DFT results

* intermetallic Fe8Co2Ga (201) surface [C2/m, No. 12]: r2SCAN meta-GGA γ_surf 2.37 J m⁻²
* ceria (CeO2) [Fm-3m], -2.4% biaxial strain in the (001) plane, other dimensions held: HSEsol calculated band gap Eg 3.75 eV; vs experiment: unstrained CeO2 (Fm-3m): band gap = 3.2 eV (approximate value)